Computed values

With rev-vdW-DF2, we obtain for trigonal MnLu$_2$GeTe$_5$ [P3m1] (remark: another spin order may be lower) a magnetic moment of 4.99 μB/formula unit.

With r²SCAN, we obtain for monoclinic NbCs$_2$SbO$_6$ [P2$_1$/m] a magnetic moment of 0.00 μB/formula unit.

Calculations on Tl6Se2IBr [Pmn21] with HSE06+D3 yield a magnetic moment of 0.00 μB/formula unit.

With HSE06, we obtain for trigonal InCdLiS$_2$ [P3m1] a magnetic moment of 0.00 μB/formula unit.

Calculations on monoclinic antimony thiophosphate (SbPS$_4$) [P2$_1$] with r²SCAN+rVV10 yield a magnetic moment of 0.00 μB/formula unit.

Calculations on MnTiBr6 [R-3] with SCAN (remark: another spin order may be lower) yield a magnetic moment of 5.00 μB/formula unit.

With r²SCAN, we obtain for SrPrAlO4 [I4mm] (remark: 4f moments left out) a magnetic moment of 0.00 μB/formula unit.

With r²SCAN+U+rVV10, we obtain for orthorhombic cobalt gallate (CoGa$_2$O$_4$) [Imma] a magnetic moment of 0.00 μB/formula unit.